Simulation summary

## K(110) on MoSi2(101) (molybdenum disilicide structure)
r2SCAN+rVV10 results
W_sep: 1.31 J m⁻²
metal–substrate work of adhesion W_a (not exceeding 2σ_metal): 0.26 J m⁻²
equilibrium contact angle: 0 degrees
interlayer distance at the interface: 2.41 Å

## Ag(111) on MoB2(10−14) (rhombohedral MoB2 structure)
r2SCAN+rVV10 results
W_sep: 2.27 J m⁻²
metal–substrate work of adhesion W_a (not exceeding 2σ_metal): 2.27 J m⁻²
equilibrium contact angle: 34 degrees
interlayer distance at the interface: 2.11 Å

## Ga(010) on ZrC(001) (rock salt structure)
r2SCAN+rVV10 results
W_sep: 2.16 J m⁻²
metal–substrate work of adhesion W_a (not exceeding 2σ_metal): 2.16 J m⁻²
interlayer distance at the interface: 2.07 Å

## tetragonal Bi2O2Se(112) deposited on zinc-blende BN(110)
r2SCAN+rVV10 results
W_sep: 0.37 J m⁻²
shortest interfacial contact distance: 2.99 Å
interface dipole: 0.02 eV

## hexagonal Ru(0001) deposited on cubic Mo3Ga(111)
r2SCAN+rVV10 results
W_sep: 5.05 J m⁻²
shortest interfacial contact distance: 2.51 Å
ΔΦ (Ru relative to Mo3Ga): 1.16 eV

## cubic PdCu3(111) deposited on cubic YZn(111)
r2SCAN+rVV10 results
W_sep: 3.37 J m⁻²
shortest interfacial contact distance: 2.44 Å
ΔΦ (PdCu3 relative to YZn): 1.19 eV

## 2L-InSb2Se4Br
r2SCAN+rVV10 results
work of separation W_sep: 0.358 J m⁻²
shear stiffness K_s: 16.5 GPa/nm
z_min(upper-layer nuclei) − z_max(lower-layer nuclei): 1.76 Å

## P21/m MoTe2(001) on R-3m AgScO2(0001)
r2SCAN+rVV10 results
remark: this method failed a lab check: work of separation
W_sep: 1.14 J m⁻²

## cubic LuS(100) deposited on rhombohedral BaGeF6(01-12)
r2SCAN+rVV10 results
remark: this method failed a lab check: work of separation
W_sep: 0.45 J m⁻²

## tetragonal Pt2Si(112) deposited on orthorhombic Ca2SnO4(101)
r2SCAN+rVV10 results
remark: this method failed a lab check: work of separation
W_sep: 1.38 J m⁻²

## P21/c LaVO4(001) on R-3m Bi2Te3(0001)
r2SCAN+rVV10 results
W_sep: 0.28 J m⁻²
shortest interfacial contact distance: 3.06 Å
interface dipole: -0.02 eV

## rutile-type IrO2(100) deposited on tetragonal ZnF2(100), lattice match 4
r2SCAN+rVV10 results
remark: this method failed a lab check: work of separation
W_sep: 2.76 J m⁻²